Computed values

compound  space group  theory  result
tetragonal Al$_2$SnTe  I$\bar{4}$2d  r²SCAN  theoretical density 4.11 g/cm^3; decomposition energy (negative if stable) 78 meV atom⁻¹; cohesive energy 3.34 eV per atom
tetragonal CaPtP  I4$_1$md  r²SCAN  width of the photon-energy range with hyperbolic dispersion 0.00 eV; mean ε2 over 800–2500 nm (interband only, no Drude term) 26